At the PBEsol level, the calcium magnesium lead phosphide CaMgPb2P4 in #40 shows a unit cell volume of 913.9 Å³ and a number of formula units Z of 4.

At the PBEsol level, ScCo2Ga intermetallic in #63 shows a unit cell volume (Z = 4) of 215.9 Å³.

According to r2SCAN, the cesium gadolinium oxide Cs3GdO3 in #12 has a conventional cell volume (28 atoms) of 766.6 Å³ and a volume per atom of 27.38 Å³.

At the HSE06 level, the mercury aluminum oxide HgAl2O4 in #227 shows a volume of the conventional unit cell of 602.0 Å³, a number of formula units Z of 8 and a volume per atom of 10.75 Å³.

At the PBEsol level, the gold tantalum sulfide Au3TaS4 in #215 shows a conventional cell volume (Z = 1) of 201.5 Å³.

According to PBEsol, Pb3SeSTe in C2/c has a volume of the conventional unit cell of 700.5 Å³ and a number of formula units Z of 4.

At the PET-OMat-S (machine-learned potential) level, Li2ClBr in Amm2 shows a unit-cell volume of 165.2 Å³ and a number of formula units Z of 2.

At the r2SCAN level, the zinc cobalt tantalum nitride Zn3CoTaN4 in #14 shows a unit-cell volume (Z = 8) of 903.6 Å³ and a volume per atom of 12.55 Å³.

According to r2SCAN+rVV10, Nb3TeBr3Cl4 in #156 has a conventional cell volume of 284.2 Å³ and a number of atoms in the cell of 11.

According to LDA, orthorhombic palladium monosilicide has a unit cell volume (Z = 4) of 113.7 Å³.

According to r2SCAN+rVV10, Te3Se3 in #146 has a volume of the unit cell (hexagonal axes) of 547.7 Å³ and a number of formula units Z of 3.

According to PBEsol, TiGeO4 in #12 has a volume of the unit cell of 263.0 Å³ and a number of formula units Z of 4.

At the PET-OMAD-S (machine-learned potential) level, the tantalum niobium oxide TaNbO5 in #6 shows a unit cell volume (7 atoms) of 96.40 Å³.

According to PBEsol, the cesium rubidium sulfide CsRbS in #131 has a cell volume V (Z = 2) of 243.6 Å³.

According to HISS+SOC, Ba2Ca2Ag4As3P in Cm has a volume of the unit cell of 589.0 Å³ and a number of formula units Z of 2.

According to PET-OMAD-S (machine-learned potential), CsLiSnS2 in C2/m has a volume of the unit cell (Z = 4) of 554.1 Å³ and a volume per atom of 27.71 Å³.

At the PET-OMat-S (machine-learned potential) level, Mg4SSe2Te in Fmm2 shows a volume of the unit cell of 883.2 Å³ and a number of formula units Z of 4.

At the r2SCAN+D3(BJ) level, In2Ga2S3Se in #160 shows a cell volume V (hexagonal axes) of 592.4 Å³ and a number of atoms in the cell of 24.

According to r2SCAN, vacancy-ordered double perovskite cesium hexabromostannate has a unit cell volume of 1326 Å³, a number of atoms in the cell of 36 and a volume per atom of 36.84 Å³.

At the r2SCAN+rVV10 level, the zinc hafnium sulfide Zn3HfS5 in #156 shows a unit cell volume (36 atoms) of 737.6 Å³.

At the revPBE level, the manganese aluminum carbide Mn3AlC in #221 shows a unit cell volume of 56.30 Å³, a number of formula units Z of 1 and a volume per atom of 11.26 Å³.

At the r2SCAN level, WFePt2 intermetallic in #123 shows a cell volume V (Z = 1) of 58.42 Å³.

According to HSE06, the hafnium palladium antimonide Hf2PdSb3 in #115 has a cell volume (6 atoms) of 131.9 Å³.

According to PET-OMat-S (machine-learned potential), HfZr2TiO8 in P-4m2 has a unit cell volume (12 atoms) of 133.7 Å³.

At the HSE06 level, cubic perovskite LaCuO3 shows a cell volume V of 56.30 Å³ and a number of atoms in the cell of 5.

According to PBEsol, the zirconium titanium silicide ZrTiSi2 in #11 has a volume of the unit cell of 127.7 Å³ and a number of atoms in the cell of 8.

At the r2SCAN level, the calcium titanium technetium oxide Ca8Ti7TcO24 in #2 shows a unit cell volume of 448.0 Å³ and a number of formula units Z of 1.

According to PBEsol, Zr2Ti3Al intermetallic in #166 has a unit cell volume (hexagonal axes) of 331.8 Å³ and a number of atoms in the cell of 18.

At the PBE level, Hf3VCN3 in #107 (remark: doubtful) shows a cell volume V of 182.6 Å³, a number of formula units Z of 2 and a volume per atom of 11.42 Å³.

According to PET-MAD-S 1.6 (machine-learned potential), TaPt5 intermetallic in #65 has a cell volume V (12 atoms) of 186.9 Å³ and a volume per atom of 15.58 Å³.

According to LDA, MoCuAl2 intermetallic in #123 has a volume of the conventional unit cell of 54.01 Å³ and a number of atoms in the cell of 4.

According to PET-MAD-S 1.6+D3(BJ) (machine-learned potential), Cl3F in #36 has a volume of the unit cell (16 atoms) of 382.2 Å³.